Simulation summary

C9H8ClNO3 (P-1)
functional: PET-MAD-S 1.6+D3(BJ) (machine-learned potential)
unit cell volume (Z = 2): 464.5 Å³

Zn8S5Se2Te (P3m1)
functional: Stillinger-Weber (force field)
unit cell volume: 349.7 Å³
number of formula units Z: 1

LuAlTa2O8 (P2)
functional: SevenNet-l3i5 (machine-learned potential)
unit cell volume (12 atoms): 138.6 Å³

L12 Pt3Zn
functional: PW91
unit cell volume (4 atoms): 61.14 Å³
volume per atom: 15.28 Å³

Zn(OH)Cl (P6_3mc)
functional: HSE06+D3
unit cell volume (Z = 2): 98.32 Å³

SiGe7N16 (R-3)
functional: DFT-PBEsol
unit cell volume (hexagonal axes): 605.8 Å³
number of formula units Z: 3

KHgP (P-6m2)
functional: DFT (r2SCAN)
unit cell volume (Z = 1): 83.94 Å³
volume per atom: 27.98 Å³

CuCoAl2 (P4/mmm)
functional: DFT (LDA)
unit cell volume: 46.85 Å³
number of formula units Z: 1
volume per atom: 11.71 Å³

SnSeS (Pmn2_1)
functional: r2SCAN+rVV10
unit cell volume (12 atoms): 297.2 Å³
volume per atom: 24.77 Å³

cubic perovskite potassium calcium trichloride
functional: r2SCAN+rVV10
unit cell volume: 150.1 Å³
number of formula units Z: 1
volume per atom: 30.02 Å³

NbW3 (Immm)
functional: DFT-PBEsol
unit cell volume: 128.6 Å³
number of atoms in the cell: 8

MgSnO2 (P21/m)
functional: r2SCAN+D3(BJ)
unit cell volume (Z = 2): 124.4 Å³

MoS2 (moly disulfide) (P-6m2)
functional: r2SCAN+rVV10
unit cell volume (Z = 1): 59.31 Å³

CsRbNaP (F-43m)
functional: r2SCAN+rVV10
unit cell volume (Z = 4): 501.4 Å³

CoSnCl6 (R-3)
functional: DFT-PBEsol
unit cell volume (hexagonal axes, 24 atoms): 528.6 Å³

C11b Hf2Cu
functional: DFT (r2SCAN)
unit cell volume (6 atoms): 111.2 Å³

beta-MgMoO4 (C2/m)
functional: PBE+D3
remark: D3 may have made this false
unit cell volume (48 atoms): 649.0 Å³

RhPd2Au (R-3m)
functional: DFT (r2SCAN)
unit cell volume (hexagonal axes, 12 atoms): 184.9 Å³

CaH2 (calcium dihydride) (P4_2/mnm)
functional: TPSS
unit cell volume: 93.08 Å³
number of atoms in the cell: 6

Sc2YAlSi4O14 (C2)
functional: DFT-PBEsol
unit cell volume: 499.7 Å³
number of atoms in the cell: 44

Nb3Au5 (Im-3m)
functional: PET-OMAD-S (machine-learned potential)
unit cell volume (16 atoms): 277.9 Å³

La2AlSi2 (Immm)
functional: hybrid DFT (HSE06)
unit cell volume (Z = 2): 234.1 Å³

CaLa3Bi3Te (Pm-3m)
functional: DFT (r2SCAN)
unit cell volume: 287.8 Å³
number of formula units Z: 1

MgAgNiF6 (P-31c)
functional: PBE+U
unit cell volume: 221.8 Å³
number of atoms in the cell: 18

Cu2Se (dicopper selenide) (Pn-3m)
functional: DFT (LDA)
unit cell volume: 132.1 Å³
number of atoms in the cell: 6
volume per atom: 22.01 Å³

CuNiZn2Al8 (P422)
functional: PET-OMat-S (machine-learned potential)
unit cell volume: 183.5 Å³
number of atoms in the cell: 12

Al7N2P4As (R3m)
functional: DFT (r2SCAN)
unit cell volume (hexagonal axes, Z = 3): 745.4 Å³

ScAg2 (I4/mmm)
functional: DFT-PBE
unit cell volume: 114.1 Å³
number of formula units Z: 2

LiScCoH5 (P4/nmm)
functional: PET-OMat-S (machine-learned potential)
unit cell volume: 132.5 Å³
number of formula units Z: 2

BaSrCdP2 (Cmc2_1)
functional: DFT (r2SCAN)
unit cell volume (Z = 4): 574.2 Å³

Li2TiBr6 (P-31m)
functional: vdW-DF-C09
unit cell volume: 213.2 Å³
number of formula units Z: 1

WTiTa2O8 (Cm)
functional: PET-OMat-S (machine-learned potential)
unit cell volume (24 atoms): 326.6 Å³